First-principles data

Task: estimate the r2SCAN result for Ga<sub>5</sub>RuHf [P4/mmm].
Answer: interband ε<sub>2</sub> averaged over 800–2500 nm 27

Q: What does HSE06 with spin–orbit coupling give for ZrCuKS<sub>3</sub> [Cmcm]?
A: The intrinsic Seebeck coefficient along the a axis at 900 K is -109 μV/K and the thermoelectric power of the undoped crystal parallel to the c axis at 900 K is 826 μV/K.

Q: What does PET-MAD-S 1.6 (machine-learned potential) give for GaBa<sub>2</sub>SbO<sub>6</sub> [Fm-3m]?
A: The polycrystalline longitudinal sound velocity is 6.275 km s⁻¹, the S-wave velocity of the polycrystalline material is 3.639 km s⁻¹ and the Θ<sub>D</sub> (elastic) is 509.9 K.

Q: What does r2SCAN+rVV10 give for AlFrSe<sub>2</sub> [C2/c]?
A: The number of electrons in occupied 3p states per Al atom is 1.7, the number of electrons in occupied 4p states per Se atom is 4.8 and the centre of gravity of the occupied Se 4p states with respect to the top of the valence band is -1.65 eV.

Task: estimate the r2SCAN result for CaAgAu2 [Cmcm].
Answer: N(E<sub>F</sub>) 0.29 per eV per atom

Q: What does r2SCAN give for CuLiO [I4/mmm]?
A: The vibrational contribution to the free energy at 50 K is 64 meV atom⁻¹, the vibrational contribution to the free energy at 100 K is 62 meV atom⁻¹, the vibrational contribution to the free energy at 200 K is 52 meV atom⁻¹, the vibrational contribution to the free energy at 298 K is 34 meV atom⁻¹, the vibrational contribution to the free energy at 600 K is -56 meV atom⁻¹ and the vibrational contribution to the free energy at 1000 K is -231 meV atom⁻¹.

Task: estimate the r2SCAN+U shifted to the HSE06 gap result for GdFeO3-type TiSmO<sub>3</sub>.
Answer: long-wavelength index of refraction 2.24, clamped-ion dielectric permittivity ε(∞) 5.00, refractive index at 589 nm 2.46, long-wavelength birefringence 0.075, Δn(589 nm) 0.200 and photon energy hν at the 1 per micron onset of direct absorption 2.33 eV

Q: What does r2SCAN give for Zr<sub>5</sub>SbP<sub>2</sub> [I4/mcm]?
A: The average Bader volume of Zr is 16.7 Å³, the average Bader volume of Sb is 30.6 Å³ and the average Bader volume of P is 21.0 Å³.

Task: estimate the r2SCAN result for ScYS [P3m1].
Answer: N(E<sub>F</sub>) 0.53 per eV per atom

Q: What does r2SCAN give for ScNiGa2 on SiGe(110)?
A: The specific interfacial energy is 0.74 J/m2.

Q: What does r2SCAN give for Pd2PtGe2 [Cmc21]?
A: The Fermi-level density of states g(E<sub>F</sub>) in the presence of SOC is 0.30 per eV per atom.

Task: estimate the r2SCAN result for BiGdO<sub>4</sub> [P2<sub>1</sub>/c] (300 K).
Answer: lattice thermal conductivity along the a axis within a single 100 nm grain 1.6 W m-1 K-1, single-grain lattice thermal conductivity κ<sub>l</sub> (b axis, 100 nm grain) 2.5 W m-1 K-1 and lattice thermal conductivity along the c axis within a single 100 nm grain 2.5 W m-1 K-1

Q: What does r2SCAN give for SnRuLa<sub>3</sub> [Pm]?
A: The Fermi-level DOS projected onto La 5d orbitals (per eV per La atom) is 0.70, the Fermi-level DOS projected onto La 4f orbitals (per eV per La atom) is 0.075, the Fermi-level DOS projected onto Ru 4d orbitals (per eV per Ru atom) is 0.25, the Fermi-level DOS projected onto Sn 5s orbitals (per eV per Sn atom) is 0.013 and the Fermi-level DOS projected onto Sn 5p orbitals (per eV per Sn atom) is 0.20.

Task: estimate the r2SCAN result for RbBaCO<sub>3</sub>F [P-6m2].
Answer: ΔE<sub>hull</sub> 22 meV atom⁻¹, cohesive energy of the solid 5.39 eV/atom and mass per unit volume 3.75 g/cm^3

Task: estimate the r2SCAN result for RuLaCa<sub>2</sub>Ba [P4/mmm].
Answer: plasma frequency 2.50 eV, √⟨v_F²⟩ 3.71 ×10⁵ m/s, ρ<sub>0λ</sub> product 30.7 ×10⁻¹⁶ Ω m², lowest plasma frequency ω<sub>p</sub> 2.17 eV, maximum Drude plasma frequency 3.06 eV and ρ<sub>0λ</sub> along the best axis 22.4 ×10⁻¹⁶ Ω m²

Q: What does r2SCAN+U give for Pu<sub>3</sub>Ce<sub>4</sub>O<sub>12</sub> [P-1]?
A: The shortest Pu–O bond length is 2.23 Å and the shortest Ce–O bond length is 2.32 Å.

Q: What does optB86b-vdW give for Sr2H2Te [I4/mmm]?
A: The cell volume per atom is 22.1 Å³/atom.

Q: What does r2SCAN give for CrSb<sub>2</sub>F [I4/mmm]?
A: The mass per unit volume is 7.15 g/cm^3.

Q: What does r2SCAN with HSE06 band edges give for interstitial In in brownmillerite Sr2In2O5 [Ima2] (in the growth that favours it most)?
A: The defect formation energy ΔH<sub>D</sub>,q (q = +3, E<sub>F</sub> = E<sub>V</sub>) is -2.49 eV, the defect formation energy ΔH<sub>D</sub>,q (q = +1, E<sub>F</sub> = E<sub>V</sub>) is 0.88 eV and the defect formation energy ΔH<sub>D</sub>,q (q = 0, E<sub>F</sub> = E<sub>V</sub>) is 3.16 eV.

Task: estimate the LDA+SOC result for WMoCSi [Pmm2].
Answer: D(E) averaged from about 0.2 eV below to about 0.2 eV above E<sub>F</sub> 0.486 states/eV per atom and Fermi velocity averaged over the Fermi surface 3.651 10⁵ m/s

Q: What does r2SCAN+rVV10 give for P42/mnm IrO2(101) on P42/mnm TiO2(101) (remark: this method failed a lab check: work of separation)?
A: The W<sub>sep</sub> is 3.59 J/m2.

Q: What does HSE06 give for Ti<sub>4</sub>CaSr<sub>3</sub>O<sub>12</sub> [C2]?
A: The calculated E<sub>g</sub> is 3.62 eV.

Task: estimate the r2SCAN result for V3Al [P4/mmm].
Answer: Im ε<sub>inter</sub> at ħω = 0.5 eV 35, Im ε<sub>inter</sub> at ħω = 0.75 eV 37, Im ε<sub>inter</sub> at ħω = 1 eV 34, Im ε<sub>inter</sub> at ħω = 1.25 eV 31, Im ε<sub>inter</sub> at ħω = 1.5 eV 30 and Im ε<sub>inter</sub> at ħω = 2 eV 26

Task: estimate the r2SCAN result for CsK2ZnH5 [I4/mcm].
Answer: ΔE<sub>hull</sub> 14 meV atom⁻¹, cohesive energy of the solid 2.04 eV/atom and mass per unit volume 2.71 g/cm^3